Computed values

Crystal, Space group, System, Functional, Remark, Result
monoclinic Cu₂ZnTeO₆, "C2/c, No. 15", -, r2SCAN, -, ΔEf -1.03 eV per atom
orthorhombic antimony triselenide, -, "Br_Se, Wyckoff position 4c at (0.21, 0.25, 0.31)", r2SCAN+rVV10 with HSE06 band edges, -, E(+1/-1) - E_VBM 1.16 eV; E_CBM - E(+1/-1) 0.25 eV
monoclinic YPd₂Sn, "P2₁/m, No. 11", -, r2SCAN, -, Fermi-level DOS projected onto Y 4d orbitals (per eV per Y atom) 0.52; Fermi-level DOS projected onto Pd 4d orbitals (per eV per Pd atom) 0.23; Fermi-level DOS projected onto Sn 5s orbitals (per eV per Sn atom) 0.033; Fermi-level DOS projected onto Sn 5p orbitals (per eV per Sn atom) 0.47
Sn4S5Te3, Pm, "neutral S-on-Te antisite (site 2 of 3), 24-atom cell", SG4, -, DOS near EF (about ±0.4 eV) 0.152 states/eV per atom
TiAuZn, P-6m2, -, r2SCAN, -, unscreened plasma frequency 3.60 eV; rms Fermi velocity ⟨v_F²⟩^(1/2) 3.76 ×10⁵ m/s; resistivity–mean free path product (ρλ) 15.2 ×10⁻¹⁶ Ω m²; lowest plasma frequency ωp 2.61 eV; largest principal value of ωp 5.03 eV; resistivity × MFP along the best axis 8.30 ×10⁻¹⁶ Ω m²
orthorhombic HfO₂ (hafnia), "Pca2₁, No. 29", Si_Hf-La_Hf complex, r2SCAN, the host may rearrange around La_Hf–Si_Hf(+1); the host may rearrange around La_Hf–Si_Hf(+2), E(+2/+1) - E_VBM -0.21 eV
cubic Ti₂VIn, "Fm3̄m, No. 225", -, r2SCAN, -, ΔEf -0.12 eV per atom
hexagonal close-packed titanium, -, Hf in dilute solid solution, r2SCAN, it replaces Ti, solution enthalpy referenced to the pure solute element 0.15 eV; solution energy E_sol at solute saturation 0.20 eV; volume change ΔV 5.2 Å³ per solute atom; E_bind of the solute with its most strongly bound neighboring vacancy 0.09 eV